Computed values

formula & method & remark & result \\
\hline
fcc Pb (110) on top of tetragonal SnO$_{2}$ (110), fit 3 & r2SCAN+rVV10 & this method failed a lab check: work of separation & work of separation 1.06 J/m² \\
trigonal La$_{2}$O$_{2}$S (0001) on top of cubic Y$_{2}$O$_{3}$ (110) & r2SCAN+rVV10 & - & work of separation 1.22 J/m²; shortest distance across 2.19 Å; interface dipole 0.60 eV \\